Computed values

MgMnTe₂ [P-4m2]
functional: r2SCANh
total magnetic moment per formula unit: 0.00 μB

theta-CuGa₂
functional: r²SCAN
total magnetic moment per formula unit: 0.00 μB

V₂Mn₃Fe₄AlSi₂ [P-3m1]
functional: r²SCAN
total magnetic moment per formula unit: 0.00 μB

InAl₄N₅ [I-4]
functional: r2SCANh
total magnetic moment per formula unit: 0.00 μB

CaNi2As2 [I4/mmm]
functional: r2SCAN+rVV10
total magnetic moment per formula unit: 0.00 μB

CoOs2Au2Al4 [Cmcm]
functional: r²SCAN
total magnetic moment per formula unit: 0.00 μB

CsIn₅Te₈ [I-4]
functional: r²SCAN
total magnetic moment per formula unit: 0.00 μB

GdCoNi₃B [Cmmm]
functional: r²SCAN
remark: the magnetic order is undecided
total magnetic moment per formula unit: 0.00 μB

Mg₂AsI [P3m1]
functional: r2SCAN+rVV10
total magnetic moment per formula unit: 0.00 μB

CaCu₂O₄ [Pbcm]
functional: HSE06
total magnetic moment per formula unit: 0.00 μB

Ag₂GaBSe₄ [I-4]
functional: HSE06
total magnetic moment per formula unit: 0.00 μB

BiCrO₃ [Pnma]
functional: r2SCAN+U
total magnetic moment per formula unit: 0.00 μB

YGaGe [Cmcm]
functional: r²SCAN
total magnetic moment per formula unit: 0.00 μB

Ba₃Au [P6₃/mcm]
functional: PBEsol
total magnetic moment per formula unit: 0.00 μB

Zr₂Ni₃Al₅ [R3m]
functional: r²SCAN
remark: the magnetic order is undecided
total magnetic moment per formula unit: 0.11 μB

Li₂Ca₂O₃ [R-3m]
functional: PBE0
total magnetic moment per formula unit: 0.00 μB

SrEu(CN₂)Cl₂ [Cm]
functional: r²SCAN
total magnetic moment per formula unit: 7.0 μB

Ge3Sb4 [P-43m]
functional: r2SCAN+D4
total magnetic moment per formula unit: 0.00 μB

Ba₂ZrSe₂S₂ [I4/mmm]
functional: r2SCAN+rVV10
total magnetic moment per formula unit: 0.00 μB

ScZrSn [P4/nmm]
functional: r²SCAN
total magnetic moment per formula unit: 0.00 μB

C15 ZrZn₂
functional: PBE+D3
total magnetic moment per formula unit: 0.86 μB

La2Co3IrP4 [P-4m2]
functional: r²SCAN
total magnetic moment per formula unit: 0.00 μB

Zr₄Ti₄Re [R3]
functional: r²SCAN
total magnetic moment per formula unit: 0.00 μB

Ca8WMo15O32 [C2]
functional: r2SCAN+U
total magnetic moment per formula unit: 0.00 μB

LiAgO₂ [I4₁22]
functional: r²SCAN
total magnetic moment per formula unit: 0.00 μB

RbZnPS₄ [I-4]
functional: r2SCAN+rVV10
total magnetic moment per formula unit: 0.00 μB

Fe2Al3Si [Fd-3m]
functional: r²SCAN
total magnetic moment per formula unit: 0.00 μB

Sr₂HfNbO₆ [C2/m]
functional: r²SCAN
total magnetic moment per formula unit: 0.00 μB

Ta33Zn7 [P21/m]
functional: r²SCAN
total magnetic moment per formula unit: 0.00 μB

FePt₄Zn [P4/mmm]
functional: PBEsol+SOC
remark: another spin order may be lower
total magnetic moment per formula unit: 3.45 μB

K₂CuPt₂O₆ [C2/m]
functional: r²SCAN
total magnetic moment per formula unit: 0.00 μB

CrSeTe [P3m1]
functional: PBEsol
total magnetic moment per formula unit: 2.35 μB